formula; space group; theory; refractive index at 589 nm at 38° to the c axis; index of refraction at 589 nm along a principal axis tilted 35° from a; refractive index n along [010] at λ = 589 nm
C4H6O3S2; P21/c; r2SCAN+rVV10 shifted to the HSE06 gap; 1.65; 1.86; 1.93